Simulation summary

[r2SCAN+rVV10] NbWSeS3 [Pm]: reflectance at a wavelength of 450 nm = 37 %, reflectance at a wavelength of 550 nm = 35 %, reflectance at a wavelength of 633 nm = 30 %, reflectance at a wavelength of 650 nm = 30 %
[r²SCAN] TiRhPtAu [I-4m2]: reflectance at a wavelength of 450 nm = 65 %, reflectance at a wavelength of 550 nm = 57 %, reflectance at a wavelength of 633 nm = 58 %, reflectance at a wavelength of 650 nm = 58 %
[r²SCAN] LaPtIn2 [Cmcm]: reflectance at a wavelength of 450 nm = 41 %, reflectance at a wavelength of 550 nm = 50 %, reflectance at a wavelength of 633 nm = 53 %, reflectance at a wavelength of 650 nm = 53 %
[r²SCAN] Pt5Ag3 [Amm2]: reflectance at a wavelength of 450 nm = 61 %, reflectance at a wavelength of 550 nm = 67 %, reflectance at a wavelength of 633 nm = 69 %, reflectance at a wavelength of 650 nm = 69 %
[r²SCAN] SrAu6Zn [P4/mmm]: reflectance at a wavelength of 450 nm = 47 %, reflectance at a wavelength of 550 nm = 66 %, reflectance at a wavelength of 633 nm = 73 %, reflectance at a wavelength of 650 nm = 74 %
[r2SCAN+rVV10] Sn4SbTe7 [P-3m1]: reflectance at a wavelength of 450 nm = 57 %, reflectance at a wavelength of 550 nm = 57 %, reflectance at a wavelength of 633 nm = 58 %, reflectance at a wavelength of 650 nm = 58 %
[r²SCAN] CaYGa6 [Pmm2]: reflectance at a wavelength of 450 nm = 65 %, reflectance at a wavelength of 550 nm = 65 %, reflectance at a wavelength of 633 nm = 68 %, reflectance at a wavelength of 650 nm = 68 %
[r²SCAN] Ba3Sn2Ge2 [Immm]: reflectance at a wavelength of 450 nm = 47 %, reflectance at a wavelength of 550 nm = 40 %, reflectance at a wavelength of 633 nm = 34 %, reflectance at a wavelength of 650 nm = 34 %